r2SCAN meta-GGA run on trevorite (Fe2NiO4) finished: maximum local magnetic moment = 3.84 Bohr magnetons, magnetization = 0.00 T; vs experiment: ordered moment 4.86 μB (inverse spinel, for Fe, tetrahedral A site, neutron diffraction), saturation magnetisation 0.339 T (spinel, 298 K)
r2SCAN meta-GGA run on rhombohedral TiEuN2 (R-3m, #166) finished: maximum local magnetic moment = 6.42 Bohr magnetons, magnetization = 0.00 T, absolute value of the spin polarization at E_F = 0.0 %, min(E_non-FM) − E_FM = -18 meV per magnetic atom
r2SCAN meta-GGA run on rhombohedral GdLaI6 (R3, #146) (remark: the magnetic order is undecided) finished: maximum local magnetic moment = 7.01 Bohr magnetons, magnetization = 0.21 T, min(E_non-FM) − E_FM = 0.0 meV per magnetic atom
r2SCAN meta-GGA run on Ti6RuBi2 (P-62m) finished: maximum local magnetic moment = 0.50 Bohr magnetons, magnetization = 0.00 T, absolute value of the spin polarization at E_F = 0.0 %, min(E_non-FM) − E_FM = -5 meV per magnetic atom
DFT (PBE) run on tetragonal Al2Fe9V3Si2 (P4mm, #99) finished: maximum local magnetic moment = 2.70 Bohr magnetons, magnetization = 0.31 T, absolute value of the spin polarization at E_F = 61 %, min(E_non-FM) − E_FM = 0.0 meV per magnetic atom
DFT (PBE) run on GdIr2Sn (Fm-3m) finished: maximum local magnetic moment = 6.92 Bohr magnetons, magnetization = 0.97 T, absolute value of the spin polarization at E_F = 18 %
r2SCAN meta-GGA run on orthorhombic FeCsS2 (Immm, #71) finished: maximum local magnetic moment = 3.27 Bohr magnetons, magnetization = 0.00 T
r2SCAN meta-GGA run on cubic Rh7Yb4As6 (Im-3m, #229) (remark: the magnetic order is undecided) finished: maximum local magnetic moment = 0.35 Bohr magnetons, magnetization = 0.06 T, absolute value of the spin polarization at E_F = 68 %, min(E_non-FM) − E_FM = 1 meV per magnetic atom
r2SCAN+U run on orthorhombic Co2Ba2O5 (Pmma, #51) finished: maximum local magnetic moment = 2.63 Bohr magnetons, magnetization = 0.00 T, min(E_non-FM) − E_FM = -187 meV per magnetic atom
r2SCAN meta-GGA run on tetragonal Ni2BeF6 (P4_2/mnm, #136) finished: maximum local magnetic moment = 1.72 Bohr magnetons, magnetization = 0.00 T, min(E_non-FM) − E_FM = -2 meV per magnetic atom
r2SCAN+U run on orthorhombic VAgF7 (Cccm, #66) finished: maximum local magnetic moment = 0.40 Bohr magnetons, magnetization = 0.00 T, min(E_non-FM) − E_FM = -41 meV per magnetic atom
r2SCAN meta-GGA run on Rb2Ba2Ir2O9 (P-3m1) finished: maximum local magnetic moment = 0.95 Bohr magnetons, magnetization = 0.00 T, min(E_non-FM) − E_FM = -142 meV per magnetic atom